Task: estimate the r²SCAN+rVV10 result for C15H16O3S in Pc.
Answer: electrons per atom (filled shells, C 2p) 2.8, band centre from the valence band top (filled shells, C 2p) -5.22 eV, electrons per atom (filled shells, H 1s) 0.7, band centre from the valence band top (filled shells, H 1s) -5.93 eV, electrons per atom (filled shells, O 2p) 4.4 and band centre from the valence band top (filled shells, O 2p) -4.25 eV

Q: What does r2SCAN give for La3Ru3Zn8 in Immm, #71?
A: The colour CIELAB (L*) is 81, the colour CIELAB (a*) is 1, the colour CIELAB (b*) is 2 and the colour CIELAB (C*) is 3.

Q: What does r2SCAN give for the Nb_Se–Se_Nb double antisite in Nb5Se4 in I4/m, #87 (charge: 0) (remark: ends as another defect, in which an exchanged atom lies far from the site that it was given)?
A: The energy to exchange two nearby atoms is 2.82 eV.

Q: What does r²SCAN with HSE06 band edges give for As on the P site in 2-MnP4 (2i, frac. coords. 0.3 0.65 0.42, growth conditions minimizing the defect's E_form)?
A: The formation energy with Fermi level in mid gap is 0.28 eV.

Task: estimate the r2SCAN result for BaZn2(AsO4)2 in R-3, #148 (remark: without LO-TO splitting).
Answer: highest zone-center phonon frequency 904 cm-1

Task: estimate the HSE06 result for MnIn2F5 in Pbcn, #60.
Answer: sizes of the largest moments within atomic spheres (Mn) 4.27 μB

Task: estimate the r2SCAN result for La3CoAg in C2/m, #12.
Answer: resistivity times mean free path along worst axis 37.8 ×10⁻¹⁶ Ω m²

Task: estimate the LDA result for IF3 in Cmc2_1, #36 (pressure: 2 GPa) (remark: doubtful: it relaxed to a cell whose proportions differ from the given one's by over 8%).
Answer: lowest optical phonon at the zone centre (negative if imaginary) 102.6 cm⁻¹

Q: What does optB86b-vdW give for HfTe4 in P4/mcc, #124?
A: The volume is 30.8 Å³/atom.

Q: What does r2SCAN give for K2Tl4O7 in P-31m?
A: The electrons per atom (filled shells, K 3p) is 6.0, the band centre from the valence band top (filled shells, K 3p) is -12.65 eV, the electrons per atom (filled shells, Tl 6s) is 0.8, the band centre from the valence band top (filled shells, Tl 6s) is -4.97 eV, the electrons per atom (filled shells, Tl 6p) is 0.8 and the band centre from the valence band top (filled shells, Tl 6p) is -2.53 eV.

Q: What does r2SCAN give for CoNi5Pd2 in Immm, #71?
A: The formation energy is 0.07 eV/atom.

Q: What does HSE06 give for a configurationally random alloy of HfSSe in P-3m1, #164?
A: The gaps to the conduction edge at other points (M) is 1.62 eV and the gaps to the conduction edge at other points (near k = (0, 0.29, 0.26)) is 1.84 eV.

Q: What does r2SCAN give for Ti5VGa6 in Immm, #71?
A: The formation energy is -0.49 eV/atom.

Q: What does r2SCAN give for the (100) surface of ThNiSn in F-43m (ending in ThSn over Ni, from the bulk band edges)?
A: The surface electron affinity is 3.36 eV.

Task: estimate the r²SCAN+rVV10 result for ErHSe in P-6m2, #187.
Answer: bulk modulus 96 GPa

Task: estimate the r2SCAN result for SrCu2Sn2Bi4 in Cmmm.
Answer: formation energy -0.07 eV/atom

Task: estimate the r²SCAN+rVV10 result for Ba3In2As4 in Pnnm, #58.
Answer: gap slope with pressure 27.5 meV/GPa, theoretical gap slope with log volume -1.01 eV, theoretical least direct gap slope with log volume -1.01 eV and hydrostatic bulk modulus 36.8 GPa

Q: What does HSE06 give for YZr4O9 in P1, #1?
A: The theoretical band gap is 0.96 eV.

Task: estimate the r²SCAN+U result for beta′-LiNiPO4.
Answer: hole mass (along a) 1.1 m_e, hole mass (along c) 2.3 m_e and hole mass (along b) 2.6 m_e

Q: What does r²SCAN+U give for CrVMo2O6 in R3, #146?
A: The energy above hull is 29 meV/atom and the density is 5.92 g/cm³.

Task: estimate the r²SCAN+rVV10 result for CaAl2Cl8 in I4_1/acd, #142.
Answer: gap slope with pressure 67.4 meV/GPa, theoretical gap slope with log volume -1.04 eV, theoretical least direct gap slope with log volume -1.11 eV and hydrostatic bulk modulus 15.4 GPa

Q: What does r²SCAN+rVV10 give for La3SbP2 in Immm, #71?
A: The states at the Fermi level per eV per atom of its element (La 5d) is 0.054, the states at the Fermi level per eV per atom of its element (La 4f) is 0.011, the states at the Fermi level per eV per atom of its element (Sb 5s) is 0.00, the states at the Fermi level per eV per atom of its element (Sb 5p) is 0.079 and the states at the Fermi level per eV per atom of its element (P 3p) is 0.029.

Task: estimate the r²SCAN+U+rVV10 result for KTlFeBr5 in C2/c, #15.
Answer: distance to the next valence band of its spin 0.00 eV

Q: What does r²SCAN+rVV10 give for RaCeCuS3 in Cmcm, #63?
A: The theoretical band gap is 0.29 eV.